First-principles data

hybrid DFT (HSE06) run on Y8Sc23TcO48 (P2) finished: calculated energy band gap = 2.3 eV
DFT (r2SCAN) run on YAu5 (F-43m) finished: unscreened intraband plasma energy = 3.65 eV, −ε1/ε2 at 633 nm = 0.14, αs (opaque sample) = 38 %, visible transmittance T_vis at a film thickness of 10 nm = 22 %, average interband contribution to Im(ε) in the 800–2500 nm range = 39